When AlBTaTi2 in P4/mmm is calculated with r2SCAN+SOC, the E_f is -0.4 eV/atom.

When C10F8N2 in P2_1/c is calculated with r2SCAN+D3(BJ), the E_f is -0.7 eV/atom.

When NaPdBr5 in C2/c is calculated with r2SCAN+rVV10, the E_f is -0.7 eV/atom.

When Ti2NbC2N in Immm is calculated with r²SCAN, the E_f is -1.2 eV/atom.